Sr2VO4 (I4/mmm, no. 139) by r2SCAN, quasi-harmonic to first order => average linear CTE at room temperature (r2SCAN) 12.6 ppm/K, average linear thermal expansion coefficient from 300 to 1000 K calculated with r2SCAN 14.0 ppm/K, mode-averaged Grüneisen parameter at room temperature calculated with the r²SCAN functional 1.96, r2SCAN thermal pressure coefficient at room temperature 5.17 MPa/K
BeB2O4 (Cc, no. 9) by r2SCAN, quasi-harmonic to first order => average linear CTE at room temperature (r2SCAN) 3.0 ppm/K, average linear thermal expansion coefficient from 300 to 1000 K calculated with r2SCAN 5.7 ppm/K, mode-averaged Grüneisen parameter at room temperature calculated with the r²SCAN functional 0.81, r2SCAN thermal pressure coefficient at room temperature 2.15 MPa/K